First-principles data

CaRhF₆(0001) slab (R3̄, #148), terminated by 3 F, with Rh beneath, from the bulk band edges by DFT-r2SCAN => conduction band minimum below the vacuum level 8.76 eV
Ti(AsO₄)F(101) slab (C2/c, #15), terminated by 0.5 F (out of TiAsF), with O, O, TiAsF₀.₅ (out of TiAsF) and O beneath, from the bulk band edges by DFT-HSE06 => surface ionisation energy 10.59 eV